Computed values

S vacancy in LaInS3 in Pnma (site 4c at 0.35 0.25 0.51, in the growth that favours it most) was studied in r²SCAN with HSE06 band edges (remark: further charges may be stable), where its formation energy with Fermi level at valence band top (charge +2) equals -1.42 eV and its formation energy with Fermi level at valence band top (charge 0) equals 1.46 eV.
Within MS1, C2H6Se6 in P21/c (remark: doubtful) is found to have a hole mass (harmonic mean over directions) of 2.158 m_e.
Within r²SCAN + spin-orbit coupling, conduction electrons in dibismuth trimolybdenum dodecaoxide (Bi2Mo3O12) in P21/c is found to have a Seebeck coefficient at 900 K (doping 1e+18 per cm³) of -753 μV/K, a Seebeck coefficient at 900 K (doping 1e+19 per cm³) of -554 μV/K, a Seebeck coefficient at 900 K (doping 1e+20 per cm³) of -356 μV/K and a Seebeck coefficient at 900 K (doping 1e+21 per cm³) of -161 μV/K.
Within r²SCAN+rVV10, Ga5Rb in Pmn21 is found to have a density of 5.04 g/cm³, a cohesive energy of 2.69 eV/atom and a states at Fermi level of 0.261 per eV per atom.
Within r²SCAN, Zn4Cd4S5Se3 in R3m is found to have a density of 4.878 g/cm³, a mean distance to the nearest neighbour of 2.433 Å, a lattice constant a of 4.032 Å, a lattice constant c of 80.39 Å and a mean distance from the Cd site to its 4 nearest neighbours of 2.561 Å.
Within r²SCAN+rVV10, Ce3NaRb4Te8 in R-3m is found to have a log moment slope with log volume of 0.57 and a hydrostatic bulk modulus of 26.4 GPa.
Within r²SCAN, URbO3F in P21/m is found to have a distance to the next valence band of 0.13 eV.
Ga2Nb3HfC2 in P3m1 was studied in r²SCAN, where its nearest neighbours (Nb–C) equals 2.19 Å, its nearest neighbours (Hf–C) equals 2.23 Å and its nearest neighbours (Nb–Ga) equals 2.82 Å.
Within PBEsol, InAlN2 in P-4m2 (uniaxial strain ε = +1% along [100]) is found to have a lowest optical phonon at the zone centre (negative if imaginary) of 201.8 cm⁻¹.
Within rVV10, AsSeCl in P21/m (remark: without LO-TO splitting) is found to have a highest zone-center phonon of 251 cm⁻¹.
Within HSE06, a vacancy of Al next to a vacancy of O in rhombohedral LaAlO3 in R-3c (remark: the host may rearrange around v_Al–v_O(+1); a level of v_Al–v_O may be missing) is found to have a net spin moment (charge +1) of 0 μB.
P42/mnm MgF2(110) on R-3c Ba3W2O9(11-23), fit 3 was studied in r²SCAN+rVV10, where its work of separation equals 0.705 J/m², its shortest distance across equals 1.99 Å and its interface dipole equals 1.31 eV.
Within HSE06, Ga2PtHf in Cmcm is found to have a bulk modulus of 160 GPa.
P-type transport in CaSr4Te5 in I4/mmm was studied in HSE06 + spin-orbit coupling, where its highest power factor over relaxation time (300 K) equals 5.0 ×10¹⁰ W/(m K² s), its highest power factor over relaxation time (600 K) equals 12 ×10¹⁰ W/(m K² s) and its highest power factor over relaxation time (900 K) equals 20 ×10¹⁰ W/(m K² s).
SnMnMgO4 in Imma was studied in r²SCAN+U, where its rms displacement at 298 K (Mg, a) equals 0.077 Å, its rms displacement at 298 K (Mg, b) equals 0.074 Å, its rms displacement at 298 K (Mg, c) equals 0.073 Å, its rms displacement at 298 K (Mn, a) equals 0.082 Å, its rms displacement at 298 K (Mn, b) equals 0.077 Å and its rms displacement at 298 K (Mn, c) equals 0.081 Å.
In2PdBa3 in C2/c was studied in r²SCAN, where its bulk modulus equals 25 GPa.
Within r²SCAN, PdTi4Si in P4/mcc is found to have an absorption of a small sphere in water (400 to 700 nm) of 15 μm²/μm³ and an absorption of a small sphere in water (700 to 1350 nm) of 4.4 μm²/μm³.
hexagonal MnTe(0001) deposited on cubic AlAs(111)A was studied in r²SCAN+rVV10 with HSE06 band edges, where its valence offset (film less substrate) equals 1.51 eV and its conduction offset (film less substrate) equals 0.596 eV.
AlZnIrTi in F-43m was studied in r²SCAN (remark: signs depend on the cell's orientation), where its electrons' part of the Pockels coefficient (r41) equals 1.17 pm/V.
Within HSE06 + spin-orbit coupling, conduction electrons in cubic beryllium nitride is found to have a highest power factor over relaxation time (with a coefficient of at least 100 microvolt per K, 600 K) of 17 ×10¹⁰ W/(m K² s).
Within r²SCAN, PtBa4P in P2/m (ε_biax = -1% in the (010) plane) (remark: without LO-TO splitting) is found to have a highest zone-center phonon of 210 cm⁻¹.
CrTiB4 in P6/mmm was studied in r²SCAN, where its shear modulus equals 221 GPa and its Young's modulus equals 511 GPa.
Within r²SCAN+rVV10, Cd5Te4Se in P3m1 is found to have an energy above hull of 14 meV/atom, a cohesive energy of 2.48 eV/atom, a density of 5.74 g/cm³ and a formation energy with spin-orbit coupling of -0.538 eV/atom.
SrBaCl4 in R-3m was studied in MACE-MPA-0 (machine-learned potential), where its elastic constant C44 equals 16.28 GPa, its Poisson's ratio (Hill average) equals 0.328, its longitudinal speed of sound in a polycrystal equals 3.729 km/s, its transverse speed of sound in a polycrystal equals 1.888 km/s and its elastic Debye temperature equals 199.6 K.
InGa2Sn2 in I4/mmm was studied in r²SCAN, where its unscreened plasma energy of free electrons equals 6.01 eV, its least unscreened plasma energy over polarisations equals 4.11 eV, its lowest plasmon equals 12.76 eV, its plasmonic quality −ε1/ε2 at 633 nm equals 0.34, its sunlight absorbed by an opaque piece equals 27 % and its daylight through a 10 nm film equals 9 %.
Al2Ga2MgBa in P-3m1 was studied in r²SCAN, where its electrons per atom (filled shells, Al 3p) equals 2.3 and its band centre from the Fermi level (filled shells, Al 3p) equals -3.26 eV.
Within r²SCAN+rVV10, SbTe2 in P-3m1 (ISPIN = 1) is found to have a calculated band gap of 0.00 eV.
Within r²SCAN with HSE06 band edges, a potassium vacancy in K4B10O19H4 in C2/c (Wyckoff position 8f (0.22, 0.39, 0.35)) (remark: further charges may be stable) is found to have a unpaired electrons (charge 0) of 1 and a unpaired electrons (charge -1) of 0.00.
LiNa3Cs2P2 in Pm was studied in PBEsol, where its electron effective mass equals 0.15 electron masses.
Pt2Cm5O12 in C2/m was studied in r²SCAN, where its states at the Fermi level per eV per atom of its element (Pt 5d) equals 0.74, its states at the Fermi level per eV per atom of its element (Cm 6d) equals 0.037, its states at the Fermi level per eV per atom of its element (Cm 5f) equals 0.61 and its states at the Fermi level per eV per atom of its element (O 2p) equals 0.32.
Dilute-limit Ag incorporation in Ta3B2 in P4/mbm was studied in r²SCAN (remark: it replaces Ta; with a chemical potential of -0.17 eV for the replaced atom), where its heat of solution from its element equals 2.31 eV.
Within PBEsol, Sn2CuNi11Te4 in P4mm is found to have a formation energy of -0.19 eV per atom.